Calculated properties

r2SCAN predicts that YPt2Zn (Pnma) has a C_abs/V of a small sphere in water (400–700 nm) of 14 μm²/μm³ and a C_abs/V of a small sphere in water (700–1350 nm) of 6.5 μm²/μm³.

r2SCAN predicts that CaCu4Ag (F-43m) has a C_abs/V of a small sphere in water (400–700 nm) of 23 μm²/μm³ and a C_abs/V of a small sphere in water (700–1350 nm) of 3.9 μm²/μm³.

r2SCAN predicts that Sr2Rh3PdAs4 (P-4m2) has a C_abs/V of a small sphere in water (400–700 nm) of 30 μm²/μm³ and a C_abs/V of a small sphere in water (700–1350 nm) of 6.6 μm²/μm³.

r2SCAN gives Ca8Pd2In (C2/m) a C_abs/V of a small sphere in water (400–700 nm) of 45 μm²/μm³ and a C_abs/V of a small sphere in water (700–1350 nm) of 5.9 μm²/μm³.

r2SCAN predicts that YAgGa3 (I-4m2) has a C_abs/V of a small sphere in water (400–700 nm) of 12 μm²/μm³ and a C_abs/V of a small sphere in water (700–1350 nm) of 4.5 μm²/μm³.

r2SCAN predicts that Sr2HfTaO6 (Fm-3m) has a C_abs/V of a small sphere in water (400–700 nm) of 5.6 μm²/μm³ and a C_abs/V of a small sphere in water (700–1350 nm) of 39 μm²/μm³.

r2SCAN predicts that PbFCl-type EuOCl (P4/nmm) has a C_abs/V of a small sphere in water (400–700 nm) of 4.6 μm²/μm³ and a C_abs/V of a small sphere in water (700–1350 nm) of 3.4 μm²/μm³.

r2SCAN gives La2MgNi3As4 (P-4m2) a C_abs/V of a small sphere in water (400–700 nm) of 14 μm²/μm³ and a C_abs/V of a small sphere in water (700–1350 nm) of 6.4 μm²/μm³.

r2SCAN predicts that Fe2CoGa (F-43m) has a C_abs/V of a small sphere in water (400–700 nm) of 16 μm²/μm³ and a C_abs/V of a small sphere in water (700–1350 nm) of 6.2 μm²/μm³.

r2SCAN predicts that Ba2Mg3Cd (P63/mmc) has a C_abs/V of a small sphere in water (400–700 nm) of 25 μm²/μm³ and a C_abs/V of a small sphere in water (700–1350 nm) of 5.1 μm²/μm³.

r2SCAN predicts that YbAuGaAl2 (I4mm) has a C_abs/V of a small sphere in water (400–700 nm) of 12 μm²/μm³ and a C_abs/V of a small sphere in water (700–1350 nm) of 6.4 μm²/μm³.

r2SCAN predicts that CaIr4As12 (Im-3) has a C_abs/V of a small sphere in water (400–700 nm) of 4.8 μm²/μm³ and a C_abs/V of a small sphere in water (700–1350 nm) of 2.7 μm²/μm³.